* TiP2S6 (Fdd2): r2SCAN+rVV10 calculated direct-gap volume deformation potential aV 0.90 eV, bulk modulus (K) 13.7 GPa
* C4H14Ga2N2Se5 (C2/c): r2SCAN+rVV10 calculated direct-gap volume deformation potential aV 2.31 eV, bulk modulus (K) 16.5 GPa
* CaBiO2I (Cmcm): r2SCAN meta-GGA calculated direct-gap volume deformation potential aV -2.98 eV, bulk modulus (K) 40.7 GPa
* DyWO4Br (P-1): r2SCAN meta-GGA (remark: 4f levels left out) calculated direct-gap volume deformation potential aV 1.96 eV, bulk modulus (K) 52.5 GPa
* barite-type CaSO4 (Pnma): r2SCAN meta-GGA calculated direct-gap volume deformation potential aV -6.21 eV, bulk modulus (K) 51.0 GPa; vs experiment: CaSO4 (orthorhombic, Cmcm): bulk modulus 52.2 GPa (single crystal, 298 K, Reuss value from single-crystal elastic constants)
* HZO (I4_1md): r2SCAN meta-GGA calculated direct-gap volume deformation potential aV -0.90 eV, bulk modulus (K) 188 GPa
* CaAg2TiF8 (P2/m): r2SCAN meta-GGA calculated direct-gap volume deformation potential aV 0.78 eV, bulk modulus (K) 18.9 GPa
* iron(III) selenate (R-3): r2SCAN+U calculated direct-gap volume deformation potential aV -1.35 eV, d ln M/d ln V -0.02, bulk modulus (K) 46.7 GPa